Simulation summary

crystal & symmetry & case & theory & result \\
\hline
CaFeSi2 & P21/m, monoclinic & - & r2SCAN & average atomic basin volume of calcium from Bader analysis 13.1 Å³; average atomic basin volume of iron from Bader analysis 14.7 Å³; average atomic basin volume of silicon from Bader analysis 20.4 Å³ \\
AgCdVSO3 & P1, triclinic & on the lattice of AgZnVSO3 & r2SCAN & lowest ω_opt(Γ) (< 0 if imaginary) 48.74 cm-1 \\
trigonal CaMg2N2 (10-11) with a cubic CaO (100) overlayer & - & - & r2SCAN+rVV10 & work of separation per unit area 1.46 J/m2; d_min (film–substrate) 2.00 Å; interface dipole Δ -0.349 eV \\
NaCuZrSeS2 & Cmcm & - & r2SCAN & average volume per atom 20.7 Å³/atom \\
TlInS2 & R-3m & - & r2SCAN & splitting of the top two valence bands 0.94 eV \\
MgGa2O4 & P4122 & (001) surface, ending in half a plane of Ga over MgGaO4, from the bulk band edges & HSE06 & surface ionisation energy 7.47 eV \\
Ag5Zn & R32, rhombohedral & - & r2SCAN & C11 145 GPa; C12 97.4 GPa; C13 71.9 GPa; C33 167 GPa; C44 20.8 GPa; C14 -2.2 GPa \\
chalcopyrite magnesium germanium diarsenide & - & - & r2SCAN & ∂Eg/∂p 101 meV/GPa; calculated volume deformation potential of the band gap aV -5.98 eV; calculated change in the smallest direct energy gap per unit volumetric strain -5.98 eV; inverse volume compressibility 59.4 GPa \\